Computed values

1. tetragonal Sc₂TeN (space group P4/mmm, #123): r2SCAN-L D(E) averaged from about 0.2 eV below to about 0.2 eV above E_F 0.380 states/eV per atom, ⟨v_F⟩ 5.790 10⁵ m/s
2. orthorhombic Hf₃AuC (space group Cmcm, #63): r2SCAN meta-GGA ratio of absorption cross-section to particle volume for a small sphere suspended in water at wavelengths of 400 to 700 nm 20 μm²/μm³, ratio of absorption cross-section to particle volume for a small sphere suspended in water at wavelengths of 700 to 1350 nm 5.4 μm²/μm³
3. triclinic C₆H₁₆Cu₂N₂O₁₂ (space group P1̄, #2), under 1 GPa pressure: MACE-MPA-0+D3(BJ) (machine-learned potential) (remark: without LO-TO splitting) highest-frequency Γ mode without LO–TO splitting 3365 cm-1
4. non-crystalline (SiO₂)₀.₅₁₅(Y₂O₃)₀.₁₅₆(ZrO₂)₀.₂₈₇(B₂O₃)₀.₀₄₂: r2SCAN+rVV10 (remark: a learned potential made the glass) mean Born effective charge (BEC) on boron atoms 2.34 e, mean Born effective charge (BEC) on oxygen atoms -2.03 e, mean Born effective charge (BEC) on silicon atoms 3.38 e, mean Born effective charge (BEC) on yttrium atoms 3.77 e, mean Born effective charge (BEC) on zirconium atoms 4.73 e